Formula; Symmetry; Functional; Remark; Longitudinal sound speed [km/s]; Transverse sound speed [km/s]; Mean sound speed [km/s]; Debye temperature [K]; Minimum lattice thermal conductivity [W/(m K)]
monoclinic zirconium trichloride; C2/m; r2SCAN+rVV10; -; 3.29; 1.83; 2.04; 207; 0.45
orthorhombic La₄IrTe₃; Cmmm; r2SCAN+rVV10; metallic, and in good metals electrons carry most of the heat; 3.58; 1.83; 2.05; 192; 0.40